Computed values

Mg<sub>3</sub>Co<sub>4</sub>Si<sub>4</sub> (I-43m, cubic) by DFT (r2SCAN) -> unscreened Drude plasma energy 3.33 eV, energy of the lowest-lying plasmon 17.56 eV, percentage of solar radiation absorbed by an opaque slab 52 %, daylight transmittance of a 10 nm film 30 %, average interband dielectric loss factor ε″ over the 800–2500 nm band 25